Computed values

Calculations on BaSrZnP2 (Cmc21, orthorhombic) with r2SCAN meta-GGA yield a Fröhlich polaron binding energy Ep (hole) of 26 meV and an electron Fröhlich polaron binding energy of 25 meV.
With r2SCAN meta-GGA, we obtain for alpha-TeO2 a Fröhlich polaron binding energy Ep (hole) of 220 meV and an electron Fröhlich polaron binding energy of 144 meV.
With r2SCAN meta-GGA, we obtain for 1T-ZrS2 a Fröhlich polaron binding energy Ep (hole) of 69 meV and an electron Fröhlich polaron binding energy of 56 meV.